Au1 In1 Pd1 Y1 (F-43m) | r²SCAN | unit cell volume (Z = 4) 321.8 Å³
Ba3Pt2Bi3 (Cm) | r²SCAN | unit cell volume 561.0 Å³ | number of atoms in the cell 16
Al6 O12 W1 (R32) | HSE06 | unit cell volume (hexagonal axes) 1009 Å³ | number of atoms in the cell 114 | volume per atom 8.850 Å³
Pd3Cu (Cmmm) | GGA-PBE | unit cell volume 116.7 Å³ | number of formula units Z 2
Bi1 Cl6 Cs2 Tl1 (Fm-3m) | SevenNet-l3i5 (machine-learned potential) | unit cell volume (Z = 4) 1552 Å³
Ge2 In1 O7 Y1 (C2) | HSE06 | unit cell volume 295.5 Å³ | number of formula units Z 2
O6 Pb2 S1 Se1 (Pm) | GGA-PBEsol | unit cell volume 150.2 Å³ | number of atoms in the cell 10 | volume per atom 15.02 Å³
TiCr3N4 (Pm-3m) | GGA-PBEsol (remark: not the ground state) | unit cell volume 69.95 Å³ | number of atoms in the cell 8 | volume per atom 8.744 Å³
Os1 Re1 Ta2 (Fm-3m) | GGA-PBE | unit cell volume (Z = 4) 260.5 Å³
Cl1 H2 I3 Lu2 (P3m1) | HSE06+D3 | unit cell volume (Z = 1) 195.0 Å³
La3 Se4 (I-43d) | GGA-PBE | unit cell volume 752.9 Å³ | number of formula units Z 4
hcp Mg (P63/mmc) | PET-MAD-S 1.6 (machine-learned potential) | unit cell volume (2 atoms) 45.53 Å³
Pd1 S6 V2 (C2/m) | r²SCAN+D3(BJ) | unit cell volume 311.2 Å³ | number of atoms in the cell 18
C6 Si5 Sn1 (Pm) | PET-MAD-S 1.6 (machine-learned potential) | unit cell volume (Z = 1) 134.9 Å³
As3 Ir1 Si3 (Cm) | r²SCAN | unit cell volume (14 atoms) 259.7 Å³ | volume per atom 18.55 Å³
Co2 Fe7 (P-3m1) | r²SCAN | unit cell volume 103.1 Å³ | number of formula units Z 1
TlCuF3 (P4/mmm) | r²SCAN | unit cell volume (10 atoms) 138.4 Å³
Cu2 Ge1 Se1 Te3 Zn1 (P1) | r²SCAN | unit cell volume (8 atoms) 206.2 Å³
Pd4 Se1 (P-42₁c) | r²SCAN+rVV10 | unit cell volume 155.8 Å³ | number of formula units Z 2
Al1 Fe4 Si3 (P4/mmm) | GGA-PBEsol | unit cell volume (Z = 1) 83.31 Å³
Ag2 Al1 Mg8 (Imm2) | r²SCAN | unit cell volume 452.3 Å³ | number of atoms in the cell 22
Ge3 Nb2 Zr3 (P4bm) | r²SCAN | unit cell volume 594.9 Å³ | number of formula units Z 4
Ga1 Si5 W3 (C2) | r²SCAN | unit cell volume 245.3 Å³ | number of atoms in the cell 18 | volume per atom 13.63 Å³
B2 TiAl (Pm-3m) | GGA-PBEsol | unit cell volume 31.43 Å³ | number of formula units Z 1
Na2 O2 Zn1 (Ibam) | r²SCAN | unit cell volume (20 atoms) 261.3 Å³
S1 Sb2 Se2 (Cc) | r²SCAN (remark: doubtful: it relaxed to a cell whose proportions differ from the given one's by over 8%) | unit cell volume 682.7 Å³ | number of atoms in the cell 20
Cu1 In1 Sn2 (P-6m2) | GGA-PBE | unit cell volume 195.2 Å³ | number of atoms in the cell 8
Cm₂O₂Se (P-3m1) | r²SCAN | unit cell volume (5 atoms) 94.05 Å³
B2 Fe3 (P4/mbm) | r²SCAN | unit cell volume (10 atoms) 88.20 Å³ | volume per atom 8.820 Å³
Cu1 P31 Si8 Sn8 Zn16 (P1) | r²SCAN | unit cell volume 1326 Å³ | number of atoms in the cell 64 | volume per atom 20.72 Å³
F6 K2 Mg1 Zn1 (Fm-3m) | GGA-PBE | unit cell volume (40 atoms) 546.9 Å³
TiPN3 (C2/c) | r²SCAN | unit cell volume 393.2 Å³ | number of atoms in the cell 40